CrO₅Ti₂ [P1̄] by r2SCAN+U -> magnetic moment per formula unit 0.00 μB
LiRb₂Sb₂Sc [Ibam] by r2SCAN meta-GGA -> magnetic moment per formula unit 0.00 μB
Cu3GaAl2O6 [P-3m1] by r2SCAN meta-GGA -> total spin moment 0.00 μB/formula unit
Mn2Ni [I4/mmm] by WC (remark: not the ground state) -> net moment m per formula unit 2.25 Bohr magnetons
cubic Gd₂O₃ by r2SCAN+D3 -> net magnetic moment 0.00 μB per formula unit
CaMgVI6 [P312] by r2SCAN+D3(BJ)-ATM (remark: another spin order may be lower) -> magnetic moment 3.00 μB/formula unit
CoNi₂ [P6₃/mmc] by r2SCAN meta-GGA -> net magnetic moment 3.3 μB/formula unit
BiClS₁₃Ti₆ [P3] by HSE06+D3 -> magnetic moment 0.00 μB/formula unit